First-principles data

crystal  functional  remark  result
interface between crystalline Re3Tc and amorphous alumina, interfacial oxygen 2 nm⁻²  r2SCAN with HSE06 band edges  a learned potential made the glass; doubtful  p-type barrier height 3.934 eV
amorphous titanium dioxide on top of single-layer molybdenum disulfide  r2SCAN with hybrid band edges  a learned potential made the glass; this method failed its lab check  VBO (hole barrier) 2.103 eV